DFT results

AlZrPd2 (P63/mmc, #194) by r2SCAN meta-GGA => nearest neighbours (Pd–Al) 2.58 Å, nearest neighbours (Pd–Zr) 2.85 Å
Cs7Co4Se8 (C2/c) by r2SCAN+rVV10 => energy above hull 0.0 meV/atom, cohesive energy 3.45 eV/atom, density 4.67 g/cm³
SnGe2TeSe2 (Cmc21, #36) by r2SCAN+rVV10 => layer ionisation energy 4.79 eV, layer electron affinity 3.90 eV, layer thickness between outermost nuclei 5.74 Å, layer spacing in the crystal 8.81 Å, shortest contact between layers 2.98 Å
Sn3V4Zr2C3 (C2/c, #15) by r2SCAN meta-GGA => electrons per atom (filled shells, Zr 4d) 3.1, electrons per atom (filled shells, V 3d) 3.9, band centre from the Fermi level (filled shells, V 3d) -2.25 eV, electrons per atom (filled shells, Sn 5s) 1.4, band centre from the Fermi level (filled shells, Sn 5s) -7.89 eV, electrons per atom (filled shells, Sn 5p) 2.8